DFT results

DFT-PBEsol predicts that monoclinic InVO4 (space group C2/m) has a volume of the unit cell (Z = 8) of 663.0 Å³ and a volume per atom of 13.81 Å³. r²SCAN+rVV10 gives CoCl3 (space group C2/m) a volume of the unit cell of 317.0 Å³, a number of formula units Z of 4 and a volume per atom of 19.81 Å³. PET-OMat-S (machine-learned potential) gives Nb2RuAg (space group P4/mmm) a volume of the unit cell (Z = 1) of 66.66 Å³. MACE-MPA-0+D3(BJ) (machine-learned potential) predicts that InGaAs2 (space group Cm) has a volume of the unit cell of 206.9 Å³, a number of atoms in the cell of 8 and a volume per atom of 25.86 Å³. DFT (LDA) predicts that GaS (space group F-43m) has a volume of the unit cell (8 atoms) of 188.4 Å³. r²SCAN+U gives ScAlMoO6 (space group Pbcn) a volume of the unit cell (36 atoms) of 376.2 Å³ and a volume per atom of 10.45 Å³. DFT-r2SCAN gives AgZn2GaS4 (space group I-42m) a volume of the unit cell (Z = 2) of 327.8 Å³. DFT-HSE06 predicts that LaNiC2 (space group Amm2) has a volume of the unit cell of 110.3 Å³, a number of formula units Z of 2 and a volume per atom of 13.79 Å³. DFT-HSE06 predicts that LaNbO4 (space group I41/a) has a volume of the unit cell of 338.4 Å³ and a number of formula units Z of 4. DFT-PBEsol predicts that AlIn5Sb6 (space group P31m) has a volume of the unit cell (Z = 1) of 404.2 Å³ and a volume per atom of 33.68 Å³. DFT-PBEsol predicts that rock-salt SnSe (space group Fm-3m) has a volume of the unit cell (Z = 4) of 209.8 Å³. DFT-r2SCAN gives Al3NAs2 (space group I-4m2) a volume of the unit cell (Z = 2) of 212.5 Å³. PET-OMATPES (a learned potential that was trained on r²SCAN), at its own relaxed structure and not DFT's gives Cu2NiSn (space group Fm-3m) a volume of the unit cell of 215.8 Å³, a number of atoms in the cell of 16 and a volume per atom of 13.49 Å³. DFT-PBEsol predicts that Cs2AsF5 (space group I4mm) has a volume of the unit cell of 356.9 Å³, a number of atoms in the cell of 16 and a volume per atom of 22.31 Å³. DFT-r2SCAN gives K4NaLiB2P4 (space group Cm) a volume of the unit cell (24 atoms) of 619.7 Å³. DFT-HSE06 gives WIr3 (space group Pm-3m) a volume of the unit cell of 57.46 Å³ and a number of atoms in the cell of 4. PET-OMAD-S (machine-learned potential) predicts that BaCaSnBi (space group Pmmm) has a volume of the unit cell (Z = 1) of 130.0 Å³. r²SCAN+D3(BJ) predicts that LiAg5In2Al4Se12 (space group I-4) has a volume of the unit cell of 1203 Å³ and a number of atoms in the cell of 48. PBE+U gives chalcopyrite CuFeS2 a volume of the unit cell (16 atoms) of 305.9 Å³. DFT-PBE predicts that Ca2Zr2SO5 (space group Pmn21) has a volume of the unit cell of 295.3 Å³ and a number of atoms in the cell of 20. DFT-HSE06 gives Ca2GaSiAs (space group P63/mmc) a volume of the unit cell of 246.6 Å³ and a number of formula units Z of 2. DFT (LDA) gives MgCrPBr (space group Pmm2) a volume of the unit cell (4 atoms) of 94.34 Å³. GFN1-xTB (tight binding) predicts that SiGe (space group Pmma) has a volume of the unit cell (4 atoms) of 92.38 Å³. DFT-r2SCAN predicts that YNi2Si2 (space group I4/mmm) has a volume of the unit cell (10 atoms) of 147.9 Å³. DFT-PBEsol predicts that ScSbO4 (space group Cmmm) has a volume of the unit cell of 142.4 Å³ and a number of atoms in the cell of 12. DFT-PBE gives AlHfTaO6 (space group P-31c) a volume of the unit cell (18 atoms) of 201.2 Å³. DFT (LDA) gives hcp Pt a volume of the unit cell of 29.65 Å³ and a number of atoms in the cell of 2. DFT (LDA) gives HfSn2GeO8 (space group Cmm2) a volume of the unit cell of 269.3 Å³ and a number of formula units Z of 2. r²SCANh gives Ni2Cr3Te6 (space group P-31m) a volume of the unit cell (Z = 1) of 251.5 Å³ and a volume per atom of 22.86 Å³. MACE-MPA-0+D3(BJ) (machine-learned potential) predicts that SnO2 (space group P63/mmc) has a volume of the unit cell of 357.9 Å³ and a number of atoms in the cell of 12. DFT-r2SCAN predicts that NaTaO3 (space group R3c) has a volume of the unit cell (hexagonal axes) of 354.9 Å³ and a number of formula units Z of 6. r²SCAN+rVV10 gives CsRh3S4 (space group P6/mmm) a volume of the unit cell of 194.6 Å³ and a number of atoms in the cell of 8.